When K2Li2SrF7 [C2/m] is calculated with r2SCAN shifted to the HSE06 gap, the electronic permittivity is 9.73, the birefringence at long wavelengths is 2.986, the birefringence at 589 nm is 0.068, the onset of direct absorption at 1 per μm is 0.60 eV and the theoretical onset above band gap is 0.00 eV.

We ran DFT-LDA on AuNO2F6 [P2/m, No. 10] (at 0.5 GPa) and found that its theoretical smallest direct gap is 1.938 eV.

We ran r2SCAN meta-GGA on Mg2BN2Br [C2/c, No. 15] (at 600 K) and found that its lattice thermal conductivity within one 100 nm grain (a) is 2.3 W/(m K), its lattice thermal conductivity within one 100 nm grain (b) is 2.0 W/(m K) and its lattice thermal conductivity within one 100 nm grain (c) is 1.8 W/(m K).

When the (110) facet of Nb5In [P4/mmm, No. 123] (9.6 Å film) is calculated with PET-OMAD-S (machine-learned potential), the surface energy is 1.82 J/m2.

When BaV2F12 [C2, No. 5] is calculated with r2SCAN+rVV10, the electron mass within layers is 31 m_e, the electron density of states mass is 22 m_e, the effective density of conduction states at 300 K is 2.5e+21 per cm³, the distance to the next conduction band is 0.00 eV, the hole mass is 20 m_e and the hole mass within layers is 13 m_e.

When NaAgAl2(CO3)2(OH)4 [C2/m, No. 12] is calculated with derived from HSE06, and from the study of self-trapping (r2SCAN+rVV10, with the carrier's self-interaction removed), with any spin-orbit correction, the theoretical band gap, with any spin-orbit shift, less the depth of the self-trapped hole's level is 2.95 eV.

When Ta3GeC2 [P63/mmc, No. 194] is calculated with r2SCAN meta-GGA, the width of hyperbolic range is 0.00 eV and the mean interband ε2 from 800 to 2500 nm is 60.

When Ce2SeH4 [R-3m, No. 166] is calculated with MACE-MPA-0 (machine-learned potential), the elastic constant C44 is 41.19 GPa, the Poisson's ratio (Hill average) is 0.195, the longitudinal speed of sound in a polycrystal is 4.600 km/s, the transverse speed of sound in a polycrystal is 2.832 km/s and the elastic Debye temperature is 385.3 K.